With r2SCAN+U, we obtain for FeScO3 (P63/mmc) a zz component of the Fe electric-field-gradient tensor in its principal axis system of -3.36 ×10²¹ V/m², a η_Q(Fe) of 0.50, a zz component of the Sc electric-field-gradient tensor in its principal axis system of 4.91 ×10²¹ V/m², a η_Q(Sc) of 0.00, a modulus of the scandium nuclear quadrupole coupling e²Qq/h of 26.1 MHz and a Sc NQR frequency ν_NQR (highest line) of 5.60 MHz.
With r²SCAN, we obtain for NiRhZnAl (F-43m) an occupation n_3p per Al atom of 2.5 and a centre of gravity of the occupied Al 3p states with respect to the Fermi energy of -4.39 eV.
With r2SCAN with spin–orbit coupling, we obtain for C17H14FeO3 (P-1) a VB spin splitting of 0.00 meV, a valence-band spin-splitting constant of 0.00 eV Å, a spin-orbit-induced spin splitting in the conduction band of 0.00 meV and a spin-splitting parameter α of the conduction band of 0.00 eV Å.
With r²SCAN, we obtain for Y4PtTeS2 (P2/m) an average imaginary part of the interband relative permittivity (800–2500 nm) of 20.